First-principles data

[DFT (r2SCAN)] tetragonal CoAg₆Al (No. 123), on the lattice of CoPt6Al: maximum local spin moment = 1.957 μ_B
[hybrid DFT (HSE06)] MnPdTe (R3m): maximum local spin moment = 4.524 μ_B
[r²SCAN+rVV10] MnSnS4 (P2/m), spins alternating (010) planes: maximum local spin moment = 3.178 μ_B, total energy relative to the ferromagnetically initialized calculation = 47.80 meV per Mn atom
[DFT (r2SCAN)] rhombohedral MnAl₂TiO₆ (No. 146), -1% biaxial strain in the (0001) plane (remark: not the ground state): maximum local spin moment = 4.193 μ_B, elastic strain energy = 3.006 meV/atom, direction-averaged in-plane stress σ_ip (positive for tension) = -5.136 GPa